Computed values

Compound & Space group & System & Method & Remark & Result & experimental value \\
\hline
CsMn2F6 & Imma & - & r²SCAN+U & - & calculated minimum direct band gap 0.25 eV & - \\
ordered Cs0.5Rb0.5ScBr3 & P-6m2 & - & r²SCAN+rVV10 & - & maximum local magnetic moment 0.34 μ_B; magnetization 0.00 T; absolute spin polarisation at the Fermi level 0.0 %; energy of the lowest non-ferromagnetic order relative to the ferromagnetic state -5 meV per magnetic atom & - \\
WReTe2 & P-6 & - & r²SCAN+rVV10 & the magnetic order is undecided & maximum local magnetic moment 0.14 μ_B; magnetization 0.02 T; absolute spin polarisation at the Fermi level 4 %; energy of the lowest non-ferromagnetic order relative to the ferromagnetic state 3 meV per magnetic atom & - \\
Ti2SeBr4 & Imm2 & - & r²SCAN+U+rVV10 & - & D_calc 4.47 g/cm^3; decomposition energy ΔEd (compound minus competing phases) 136 meV atom⁻¹ & - \\
Ba3Y2O6 & I4/mmm & - & DFT-r2SCAN & - & D_calc 5.54 g/cm^3; decomposition energy ΔEd (compound minus competing phases) 48 meV atom⁻¹; cohesion energy 6.09 eV atom⁻¹ & - \\
ordered Mg0.5Zn0.5O & P4/mmm & +0.8% biaxial strain in the (110) plane & DFT-PBEsol & - & lowest zone-centre optic mode frequency (negative when imaginary) 174.6 cm^-1; mean κ_lat (T = 300 K) 15.76 W/m-K; phonon thermal conductivity κph in the plane normal to c at room temperature 16.31 W/m-K; lattice thermal conductivity κL along c at room temperature 14.66 W/m-K; isotopically pure lattice thermal conductivity κ_pure at room temperature, averaged over x, y and z 16.14 W/m-K & - \\
Li2LuAuCl6 & P-1 & - & DFT-r2SCAN & - & D_calc 3.80 g/cm^3; cohesion energy 3.74 eV atom⁻¹ & - \\
half-Heusler HfNiSi & - & at 8 GPa & DFT-r2SCAN & - & calculated direct gap Eg,dir 1.416 eV & - \\
Ba2Ni3P3H & P4/mmm & - & DFT-r2SCAN & - & magnetic moment per atom 0.00 μB per atom & - \\
MnRuP & Pnma & - & DFT-r2SCAN & - & enthalpy of formation -0.68 eV atom⁻¹ & - \\
W3SiP2 & P-6m2 & no spin & DFT-r2SCAN & - & volume per atom 14.6 Å^3/atom & - \\
GaSb-I & - & +1.5% uniaxial strain along [111] & DFT-PBEsol & - & cell length a 6.128 Å; D_calc 5.529 g/cm^3; mean nearest-neighbour distance 2.649 Å; shortest Sb nearest-neighbour distance 2.649 Å; longest Sb bond length in the first coordination shell 2.667 Å; strain averaged over the two transverse directions -0.286 % & unstrained GaSb (F-43m): a = 6.09 Å (single crystal, 300 K), density = 5.62 g/cm³ (298 K) \\